Pd (111)/CaMoO4 (001)
functional: r2SCAN+rVV10 with HSE06 band edges
electron barrier height: 1.14 eV

P4/mmm NbRu(101) on Fm-3m BaO(100)
functional: r2SCAN+rVV10 with HSE06 band edges
remark: this method failed a lab check: a barrier's change between two metals on one substrate
electron barrier height: 0.0864 eV
hole barrier height: 3.14 eV